Computed values

Crystal & Space group & System & Method & Remark & Result \\
\hline
ordered CuAlTe$_{0.5}$S$_{1.5}$ & C2 & N interstitial defect ($\mathrm{N_{i}}$) & r²SCAN, against HSE06's band edges & - & donor CTL below the CB minimum 2.24 eV; acceptor ionization energy 1.30 eV \\
ordered Hf$_{0.75}$Ti$_{0.25}$O$_2$ & I-42m & substitutional Po on the Ti site (PoTi) & r²SCAN, against HSE06's band edges & - & donor CTL below the CB minimum 3.50 eV; trap depth of the deepest defect level, relative to the nearest band edge 1.66 eV; defect luminescence band maximum 2.66 eV; classical capture barrier 2.10 eV \\
pyrochlore Cd$_2$Ta$_2$O$_7$ & - & Li interstitial defect ($\mathrm{Li_{i}}$) & a hydrogen-like model (on r²SCAN's band mass) & a hydrogen-like estimate & donor CTL below the CB minimum 0.00 eV; trap depth of the deepest defect level, relative to the nearest band edge 0.00 eV \\
nickel silicide (NiSi$_{64}$) & R-3m & Cl interstitial defect ($\mathrm{Cl_{i}}$) & r²SCAN, against HSE06's band edges & - & donor CTL below the CB minimum 0.38 eV; trap depth of the deepest defect level, relative to the nearest band edge 0.38 eV \\
MgSc2O4 & Fd-3m & interstitial H & r²SCAN, against HSE06's band edges & - & donor CTL below the CB minimum 1.31 eV; acceptor ionization energy 4.42 eV; trap depth of the deepest defect level, relative to the nearest band edge 1.31 eV; ΔE$_{form}$(H_i, q = +1, E$_F$ = E$_{VBM}$) for a H$_2$ gas reservoir -1.74 eV \\
Si & - & substitutional Co (CoSi) & r²SCAN, against HSE06's band edges & - & donor CTL below the CB minimum 0.87 eV; acceptor ionization energy 0.81 eV; trap depth of the deepest defect level, relative to the nearest band edge 0.33 eV \\
As1 I1 O5 & Cc & substitutional Mn on the As site (MnAs) & r²SCAN, against HSE06's band edges & - & donor CTL below the CB minimum 2.65 eV; acceptor ionization energy 1.93 eV; trap depth of the deepest defect level, relative to the nearest band edge 1.93 eV \\
B8 MgTe & - & substitutional Br on the Te site (BrTe) & a hydrogen-like model (on r²SCAN+rVV10's band mass) & a hydrogen-like estimate & donor CTL below the CB minimum 0.01 eV; trap depth of the deepest defect level, relative to the nearest band edge 0.01 eV \\
Cu2BeSiTe4 & Pmn21 & interstitial H & r²SCAN, against HSE06's band edges & - & donor CTL below the CB minimum 0.79 eV; acceptor ionization energy 0.09 eV; trap depth of the deepest defect level, relative to the nearest band edge 0.09 eV; formation energy of interstitial H⁺ with the Fermi level at the valence band maximum 1.76 eV \\
B25 C6 N25 & P1 & substitutional O on the N site (ON) & a hydrogen-like model (on r²SCAN+rVV10's band mass) & a hydrogen-like estimate & donor CTL below the CB minimum 0.23 eV; trap depth of the deepest defect level, relative to the nearest band edge 0.23 eV \\
alpha-Bi$_2$O$_3$ & P2$_1$/c & substitutional Pb on the Bi site (PbBi) & r²SCAN, against HSE06's band edges & - & donor CTL below the CB minimum 2.35 eV; trap depth of the deepest defect level, relative to the nearest band edge 1.02 eV; dopant acceptor ionization energy E$_A$ − E$_V$ 1.02 eV \\
calcium gallium oxide (Ca$_5$Ga$_6$O$_{14}$) & Cmc2$_1$ & Fe interstitial defect ($\mathrm{Fe_{i}}$) & r²SCAN, against HSE06's band edges & - & donor CTL below the CB minimum 1.03 eV; acceptor ionization energy 4.16 eV; trap depth of the deepest defect level, relative to the nearest band edge 1.59 eV \\
ordered Ga$_{0.125}$Al$_{0.875}$Sb & P3m1 & H interstitial defect ($\mathrm{H_{i}}$) & r²SCAN, against HSE06's band edges & - & donor CTL below the CB minimum 0.82 eV; acceptor ionization energy 0.49 eV; trap depth of the deepest defect level, relative to the nearest band edge 0.49 eV; formation energy of interstitial H⁺ with the Fermi level at the valence band maximum 1.46 eV \\
ordered Mg$_{0.5}$Cd$_{0.5}$S & Pna2$_1$ & substitutional P on the S site (PS) & r²SCAN+rVV10, against HSE06's band edges & - & donor CTL below the CB minimum 2.47 eV; acceptor ionization energy 1.46 eV; acceptor-related photoluminescence band maximum ħω_max 1.45 eV; classical capture barrier 1.16 eV \\
ordered Hg$_{0.75}$Cd$_{0.25}$Se & Pmn2$_1$ & Al interstitial defect ($\mathrm{Al_{i}}$) & a hydrogen-like model (on r²SCAN's band mass) & a hydrogen-like estimate & donor CTL below the CB minimum 0.00 eV \\
SbAs3Te6 & P21/m & interstitial Ni & r²SCAN+rVV10, against HSE06's band edges & - & donor CTL below the CB minimum 0.47 eV; trap depth of the deepest defect level, relative to the nearest band edge 0.20 eV \\
Sr5Ga6O14 & P21/c & Zr on Sr's site & r²SCAN, against HSE06's band edges & - & donor CTL below the CB minimum 1.16 eV; trap depth of the deepest defect level, relative to the nearest band edge 1.16 eV \\
orthorhombic Y$_2$W$_3$O$_{12}$ & Pbcn & Ag interstitial defect ($\mathrm{Ag_{i}}$) & r²SCAN, against HSE06's band edges & - & donor CTL below the CB minimum 1.26 eV; acceptor ionization energy 5.04 eV; trap depth of the deepest defect level, relative to the nearest band edge 1.26 eV \\
MgTa2N3 & P63/mcm & interstitial H & a hydrogen-like model (on r²SCAN's band mass) & a hydrogen-like estimate & donor CTL below the CB minimum 0.00 eV; trap depth of the deepest defect level, relative to the nearest band edge 0.00 eV \\
4H-SnS$_2$ & - & substitutional Mn on the Sn site (MnSn) & r²SCAN+rVV10, against HSE06's band edges & - & donor CTL below the CB minimum 1.75 eV; acceptor ionization energy 2.04 eV; trap depth of the deepest defect level, relative to the nearest band edge 0.41 eV \\
zinc indium tin phosphide (ZnIn$_2$SnP$_4$) & I-42m & substitutional Pd on the In site (PdIn) & r²SCAN, against HSE06's band edges & - & donor CTL below the CB minimum 1.18 eV; acceptor ionization energy 0.68 eV; trap depth of the deepest defect level, relative to the nearest band edge 0.68 eV; defect luminescence band maximum 0.62 eV; classical capture barrier 0.58 eV \\